Formula; Symmetry; System; Functional; Remark; Result
BaSb2O6 (11-20) [P-31m]/LiI (100) [Fm-3m] heterostructure; -; -; r²SCAN+rVV10 with HSE06 band edges; -; "valence offset (film less substrate) -3.10 eV; conduction offset (film less substrate) -3.20 eV"
C1 Nb1 Se2 Ta1; P3m1; -; rVV10; without LO-TO splitting; highest zone-center phonon 550 cm-1
Ag2 O6 P1 V1; C2/m; external pressure of 6 GPa; DFT (r2SCAN); -; "longest distance from P to its first shell of neighbours 1.539 Å; change in volume -6.813 %"
La3RhIrPdSn3; P-6; -; DFT (r2SCAN); -; "plasma frequency 2.78 eV; rms Fermi velocity 3.61 ×10⁵ m/s; resistivity times mean free path 24.8 ×10⁻¹⁶ Ω m²; lowest plasma frequency 2.61 eV; highest plasma frequency 3.11 eV; resistivity times mean free path along best axis 17.7 ×10⁻¹⁶ Ω m²"